DFT results

HfAs (Cmcm) was studied in PBEsol, where its unit cell volume (Z = 12) equals 451.6 Å³ and its volume per atom equals 18.82 Å³.
Ca4AsSe2Cl (I4/mmm) was studied in HSE06, where its conventional cell volume (16 atoms) equals 420.1 Å³.
Within LDA, Si₂CGe (R3m) is found to have a unit cell volume (hexagonal axes) of 175.8 Å³ and a number of atoms in the cell of 12.
V₅S₉ (C2) was studied in r²SCAN, where its unit-cell volume equals 994.0 Å³ and its number of atoms in the cell equals 56.
scheelite-type PbWO4 (I41/a) was studied in r2SCAN+rVV10, where its cell volume equals 354.7 Å³, its number of formula units Z equals 4 and its volume per atom equals 14.78 Å³.
Within PBE+D3(BJ), W4SSe7 (Pm) is found to have a unit cell volume (12 atoms) of 234.9 Å³.
KScTe2 (R-3m) was studied in LDA, where its unit cell volume (hexagonal axes, 12 atoms) equals 362.4 Å³.
Within r2SCAN+rVV10, CuVO₃ (C2/c) is found to have a conventional cell volume of 468.4 Å³, a number of atoms in the cell of 40 and a volume per atom of 11.71 Å³.